Computed values

Q: What does DFT-r2SCAN give for WNi₈Ir₂ intermetallic in P1̄, No. 2?
A: The N(EF) is 0.95 per eV per atom.

Q: What does DFT-HSE06 give for a Mo–N defect pair (Mo_W–N_Se) in 2H-WSe₂ (remark: shallow levels aren't counted)?
A: The most positive stable charge state is 0 e and the lower limit of the stable charge-state range is -1 e.

Q: What does DFT-r2SCAN give for tungsten cobalt boride (W₃Co₂₀B₆) in Fm3̄m, No. 225?
A: The total magnetic moment per atom is 0.70 Bohr magnetons per atom.

Task: estimate the r²SCAN+rVV10 result for strontium copper bismuth arsenide (SrCuBiAs) in P4/nmm, No. 129.
Answer: shortest Cu–As bond length 2.50 Å, first-neighbor distance r(Bi–Bi) 3.06 Å and shortest Sr–Cu bond length 3.23 Å

Task: estimate the r²SCAN+rVV10 result for C₁₆H₃₂N₄O₈S₂ in P1̄, No. 2.
Answer: energy separation ΔE to the next valence band 0.00 eV

Q: What does r²SCAN+rVV10 give for tantalum sulfide (TaS₄) in C2/c, No. 15 (calculated at 300 K)?
A: The median speed of heat-carrying phonons along the highest-κ direction is 3.3 km/s and the median phonon lifetime (heat-carrying modes, κ_max direction) is 18 ps.

Q: What does DFT-r2SCAN give for Y2Ni3RhAs4 in P-4m2?
A: The resistivity–mean free path product along the worst axis is 39.0 ×10⁻¹⁶ Ω m².

Task: estimate the DFT-PBEsol result for beryllium selenide (BeSe) in P6₃/mmc, No. 194 (at 2 GPa).
Answer: computed electronic band gap 0.43 eV
When BeSe (F-43m) at ambient pressure is measured, the band gap is 4.2 eV.

Task: estimate the r²SCAN+U result for the (001) surface of Ba3Cr2O8 in C2 (ending in Ba over 3 O).
Answer: magnetic moment within the atomic spheres of the uppermost Cr atoms 0.76 μB

Q: What does DFT-r2SCAN give for Pd₈ZnAl₂ intermetallic in Immm, No. 71?
A: The atomic volume is 14.8 Å3/atom.

Task: estimate the DFT-r2SCAN result for Pd8Cu2Bi in C2/m.
Answer: average interband contribution to Im(ε) in the 800–2500 nm range 52

Q: What does DFT-r2SCAN give for LaMn₂Ni₃ intermetallic in P6/mmm, No. 191?
A: The interband ε2 at 0.5 eV is 42, the interband ε2 at 0.75 eV is 41, the interband ε2 at 1 eV is 35, the interband ε2 at 1.25 eV is 30, the interband ε2 at 1.5 eV is 27 and the interband ε2 at 2 eV is 21.

Q: What does r²SCAN+rVV10 give for Cu1 Rb1 Se3 Te1 in P2₁/m, No. 11?
A: The atomic volume is 28.0 Å3/atom.

Task: estimate the r²SCAN with HSE06 band edges result for an O-site vacancy in gallium titanium oxide (Ga₄TiO₈) in C2/m, No. 12 (Wyckoff 4i, at 0.17 0 0.22 in direct coordinates) (remark: further charges may be stable).
Answer: charge-state transition level (+2/0) referenced to the VBM 3.55 eV and charge-state transition level (+2/0) under the CBM 0.71 eV

Q: What does DFT-HSE06 give for Li2 Mn1 O14 P4 V1 in P1, No. 1?
A: The computed direct band gap is 2.18 eV.

Task: estimate the r²SCAN+U result for ferberite (FeWO4) in P2/c.
Answer: theoretical density 7.46 g/cm^3
In experiments on it, the density is 7.5 g/cm³.

Q: What does DFT-PBEsol give for tantalum nickel phosphide (TaNi₂P₂) in P3̄m1, No. 164?
A: The lowest optical-branch frequency at the BZ center (negative for an imaginary mode) is 146.8 cm^-1.

Q: What does r²SCAN with HSE06 band edges give for a Ru-site vacancy in Ru1 S1 Sb1 in P2₁/c, No. 14 (remark: further charges may be stable)?
A: The charge-state transition level (0/-1) referenced to the VBM is 0.89 eV, the charge-state transition level (0/-1) under the CBM is 0.65 eV, the charge-state transition level (-1/-2) referenced to the VBM is 1.00 eV and the charge-state transition level (-1/-2) under the CBM is 0.54 eV.

Task: estimate the DFT-r2SCAN result for Cu replacing Cr in hafnium chromium silicide (Hf₂CrSi₂) in P4/mbm, No. 127 (site fraction 1/6).
Answer: a-axis length 6.438 Å, lattice parameter c 3.844 Å, ⟨d⟩ from the doped site to its 4 NNs 2.562 Å and change in average atomic volume 0.211 %

Task: estimate the r²SCAN+rVV10 result for C2H3KN4O4 in P21/c.
Answer: incompressibility 24 GPa

Q: What does PET-OMat-S (machine-learned potential) give for sodium manganese selenide (NaMnSe₂) in I4̄m2, No. 119?
A: The formation energy is -0.62 eV/atom.

Q: What does SCAN+rVV10 give for a (100)-oriented surface of AgCuZn₂ intermetallic in I4̄m2, No. 119 (film 5.6 angstroms in thickness)?
A: The electronic density of states near the Fermi level (within about 0.2 eV) is 0.284 states/eV per atom.

Task: estimate the DFT-HSE06 result for actinium scandium ruthenium oxide (AcScRuO₆) in P312, No. 149.
Answer: computed direct band gap 0.86 eV

Q: What does DFT-r2SCAN give for Y2Co2SnGeC in Cm?
A: The Vzz(Sn) is 13.0 ×10²¹ V/m², the electric field gradient asymmetry η at the tin nucleus is 0.06, the Vzz(Ge) is 10.8 ×10²¹ V/m², the electric field gradient asymmetry η at the germanium nucleus is 0.16, the magnitude of CQ(Ge) is 51.4 MHz and the maximum germanium nuclear quadrupole resonance (NQR) frequency is 8.55 MHz.